First-principles data

Task: estimate the r2SCAN+SOC result for valence-band holes in kesterite copper magnesium tin selenide (remark: The undoped crystal's own electrons and holes change the coefficient by 10 μV/K or more up to 10¹⁸ per cm³ at 300 K, up to 10¹⁹ at 600 K and up to 10²⁰ at 900 K, and the second set's often at heavier doping and lower temperature too. Those values, of which some even have their sign reversed, hang on the gap, and on giving electrons and holes the same relaxation time. r2SCAN usually makes a gap too narrow. HSE06 gives these bands a gap of 0.93 eV).
Answer: Seebeck coefficient at 300 K (doping 1e+18 per cm³) 529 μV/K, Seebeck coefficient at 300 K (doping 1e+19 per cm³) 359 μV/K, Seebeck coefficient at 300 K (doping 1e+20 per cm³) 190 μV/K and Seebeck coefficient at 300 K (doping 1e+21 per cm³) 79 μV/K

Q: What does r2SCAN+rVV10 give for triclinic C7H8BBrO3 [P-1]?
A: The field gradient Vzz (B) is 2.94 ×10²¹ V/m², the field gradient's asymmetry (B) is 0.35, the quadrupole coupling size (B) is 2.89 MHz, the highest NQR line (B) is 1.47 MHz, the field gradient Vzz (Br) is 72.4 ×10²¹ V/m² and the field gradient's asymmetry (Br) is 0.07.